First-principles data

| Crystal | Functional | Result |
|---|---|---|
| β-Al1.5In0.5O3/β-Ga2O3 heterojunction grown on β-AlGaO3(010) | a dielectric-dependent hybrid + spin-orbit coupling | CBO (β-Ga2O3 relative to β-Al1.5In0.5O3) -0.747 eV; theoretical energy gap of β-Al1.5In0.5O3 6.210 eV; theoretical energy gap of β-Ga2O3 5.234 eV |
| In0.5625Al0.4375As/In0.6875Ga0.3125P heterojunction grown on In0.6875Ga0.3125P(001) | HSE06 + spin-orbit coupling | CBO (In0.6875Ga0.3125P relative to In0.5625Al0.4375As) -0.055 eV; VBO (In0.5625Al0.4375As relative to In0.6875Ga0.3125P) 0.346 eV; theoretical energy gap of In0.5625Al0.4375As 1.341 eV; theoretical energy gap of In0.6875Ga0.3125P 1.632 eV |
| β-Al0.5Ga1.5O3/β-Al0.75In0.5Ga0.75O3 on β-Ga2O3(001) | a dielectric-dependent hybrid + spin-orbit coupling | CBO (β-Al0.75In0.5Ga0.75O3 relative to β-Al0.5Ga1.5O3) -0.311 eV; theoretical energy gap of β-Al0.5Ga1.5O3 5.391 eV; theoretical energy gap of β-Al0.75In0.5Ga0.75O3 4.990 eV |
| In0.625Ga0.375As/In0.5625Al0.4375As heterojunction grown on InP(001) | HSE06 + spin-orbit coupling | CBO (In0.5625Al0.4375As relative to In0.625Ga0.375As) 0.512 eV; VBO (In0.625Ga0.375As relative to In0.5625Al0.4375As) 0.246 eV; theoretical energy gap of In0.625Ga0.375As 0.536 eV; theoretical energy gap of In0.5625Al0.4375As 1.293 eV |